According to MACE-MPA-0 (machine-learned potential), tetragonal NbIr₂Al₅ (I4/mmm, tetragonal) has a bulk modulus of 151 GPa. At the HSE06 level, rhombohedral ZnIn₄P₄S (R3m, rhombohedral) shows a calculated band gap of 1.4 eV. According to r2SCAN+rVV10, Fm-3m Rb2O(111) on P3221 SiO2(01-11), fit 2 has a shortest distance across of 1.57 Å. According to BLYP, LaAuO2 (R-3m) has a lowest optical phonon at the zone centre (negative if imaginary) of 77.87 cm⁻¹. According to r²SCAN, tetragonal CoRu₂Al₃ (P4/mmm, tetragonal) has a states at the Fermi level per eV per atom of its element (Co 3d) of 0.65, a states at the Fermi level per eV per atom of its element (Ru 4d) of 1.26 and a states at the Fermi level per eV per atom of its element (Al 3p) of 0.14. According to SevenNet-0 (machine-learned potential), trigonal Nb₆C₅P (P3̄1m, trigonal) has a formation energy of -0.4 eV per atom. According to PET-OMat-S (machine-learned potential), rhombohedral Co₃NiS₆ (R3̄, rhombohedral) has a formation energy of -0.4 eV per atom. According to r2SCAN shifted to the HSE06 gap, monoclinic MgTeO₄ (P2₁/c, monoclinic) has a refractive index at long wavelengths of 1.89, an electronic permittivity of 3.57, a refractive index at 589 nm of 1.93, a birefringence at long wavelengths of 0.068, a birefringence at 589 nm of 0.066 and a Abbe number of 32. At the MS0 level, tetragonal Nb₁₀MnRe (I4/mmm, tetragonal) shows a volume of 17 Å³ per atom. At the r2SCAN+U, at the ground state's structure level, eringaite (calcium scandium silicate) shows an estimated depth of Ce³⁺'s 5d level below the conduction band of 1.00 eV. According to r2SCAN+U, triclinic Li₄MnFe₃(BO₃)₄ (P1, triclinic) has a field gradient Vzz (Mn) of 2.61 ×10²¹ V/m², a field gradient's asymmetry (Mn) of 0.44, a quadrupole coupling size (Mn) of 20.9 MHz and a highest NQR line (Mn) of 6.05 MHz. At the HSE06 level, an Al-on-Zn substitution in monoclinic Sr₂ZnO₃ (C2/c, monoclinic) (1/4 substitution) shows a calculated widest gap near the Fermi level of 3.434 eV and a calculated gap between filled and empty levels of 0.000 eV. At the r²SCAN level, orthorhombic Co₃Pd₃Pt₂ (Cmmm, orthorhombic) shows a mean Bader charge (Co) of 0.56 e, a mean Bader charge (Pd) of -0.17 e and a mean Bader charge (Pt) of -0.58 e. According to r²SCAN, the (110) surface of Zn3BeSe4 (P-43m) (ending in Se over 2 Zn, from the bulk band edges) has a surface electron affinity of 3.5 eV. At the r²SCAN level, tetragonal Pt₃Ni (P4/mmm, tetragonal) shows a volume of 14 Å³ per atom. At the r²SCAN level, the CoSn-type NiIn (101̄0) surface (top layer half a plane of NiIn, then In) shows a work function of 4.2 eV. At the r2SCAN+rVV10 with HSE06 band edges level, a vacancy on the O sublattice in orthorhombic vanadium pentoxide (Cmcm, orthorhombic) (at (0, 0.25, 0.57), Wyckoff 8f, μi from equilibrium with the crystal's decomposition phases) (remark: further charges may be stable; From another starting structure this defect rearranged the whole cell, so a lower form exists, its energies are upper limits, and its levels may be wrong) shows a formation energy with Fermi level at valence band top (charge +2) of -1.81 eV, a formation energy with Fermi level at valence band top (charge +1) of 0.96 eV and a formation energy with Fermi level at valence band top (charge 0) of 4.16 eV. At the r2SCAN+rVV10 level, beta-gallium(II) sulfide shows a highest mode slope of 5.1 cm-1/GPa, a highest mode Gruneisen parameter of 0.38, a least Gruneisen parameter of modes from 50 cm-1 of -0.2 and a bulk modulus of 27 GPa. In the lab, GaS (P63/mmc) shows a bulk modulus of 37 GPa. At the r²SCAN level, LiCaNp2O8 (C2/m) shows a states at Fermi level with spin-orbit coupling of 0.60 per eV per atom. At the r²SCAN level, Ca2RhPd3Ga4 (P-4m2) shows a field gradient Vzz (Ca) of 0.58 ×10²¹ V/m², a field gradient's asymmetry (Ca) of 0.59, a quadrupole coupling size (Ca) of 0.572 MHz, a highest NQR line (Ca) of 0.118 MHz, a field gradient Vzz (Rh) of 4.20 ×10²¹ V/m² and a field gradient's asymmetry (Rh) of 0.00. At the r2SCAN+U level, Sr3CuFe2O9 (P-3m1) shows a log moment slope with log volume of 0.57 and a hydrostatic bulk modulus of 153 GPa. At the r2SCAN+rVV10 level, Rb2Ag2SnTe4 (Fmm2) shows a hole mass (along a) of 0.28 m_e, a hole mass (along c) of 1.2 m_e and a hole mass (along b) of 2.2 m_e. According to r2SCAN+rVV10, tetragonal RbNdTe₄ (P4/nbm, tetragonal) (absolute temperature 300 K) has a cubic forces at classical thermal displacements percent of harmonic of 22, a four phonon percent of heat carrying phonons scattering of 7 and a tunnelling percent of conductivity of 8. According to r2SCAN+rVV10, TaSi₂(101̄0) (P6₄22)/IrO₂(110) (P4₂/mnm) has a work of separation of 3.83 J/m², a shortest distance across of 1.71 Å and a contact potential of -2.26 eV.